According to r2SCAN+rVV10, barium cerium protactinium sulfide (Ba2CePaS6) in P2_1/c has an energy separation to the next valence band of the same spin of 0.00 eV and an energy spacing ΔE between the α- and β-spin valence-band tops of 1.92 eV. At the r2SCAN+rVV10 level, thallium actinium chloride (TlAcCl) in R-3m shows a ΔE_hull of 48 meV atom⁻¹, a cohesive energy of 4.07 eV/atom, a crystal density of 8.34 g cm⁻³ and a formation energy E_f calculated with spin–orbit coupling (SOC) of -1.597 eV/atom. According to MACE-MPA-0 (machine-learned potential), MgInGaSiO6 in R3 has a Hill shear modulus of 88.36 GPa, an aggregate Young's modulus Y (VRH) of 225.8 GPa, a c11 of 338.0 GPa, a c12 of 139.5 GPa, a c13 of 82.12 GPa and a c33 of 265.7 GPa. At the PET-OMat-S (machine-learned potential) level, L12 Au3Cu (under biaxial strain of +2% in the (110) plane, other dimensions fixed) shows a strain energy Es of 11.39 meV atom⁻¹ and a direction-averaged in-plane stress σip (positive for tension) of 5.173 GPa. According to r2SCAN+rVV10 shifted to the HSE06 gap, RuBrCl6 in C2/c has a principal index of refraction at λ = 589 nm with vibration direction 22° from c of 2.56, a refractive index at 589 nm for light polarized along b of 2.18 and a refractive index at 589 nm in a direction 11° from the a axis of 2.89. According to WC, the In3Al2AsSb4 (1 0 0) surface in I-4m2 (4.5 Å thick) has a surface electron affinity of 4.0 eV. At the r2SCAN level, the Sc-Pt compound ScPt in Pnma shows an interband imaginary permittivity ε″ at 3 eV of 14 and an interband imaginary permittivity ε″ at 5 eV of 11. At the r2SCAN+U level, rubidium potassium plutonium bromide (Rb3K3PuBr8) in R-3m shows an on-site magnetic moment m_Pu of 5.61 Bohr magnetons. At the HSE06 level, PbCdZn4BeIn8Se20 in P1 shows a calculated VBM–CBM gap of 1.2 eV. According to r2SCAN, Rh7Pt3 in C2/m has a 46 component of the elastic stiffness tensor in Voigt notation of 1.8 GPa. At the HSE06 level, Rb2PdI2Cl2 in Pmm2 shows a calculated direct band gap of 2.17 eV, a bandgap calculated with spin–orbit coupling (SOC) of 1.84 eV and a calculated minimum direct band gap with spin-orbit coupling of 2.08 eV. According to r2SCAN+rVV10, melt-quenched amorphous Si-Al-O-N (cation ratio Si:Al = 70:30, N/(N+O) = 0.15) (remark: a learned potential made the glass) has a volumetric mass density of 2.61 g cm⁻³.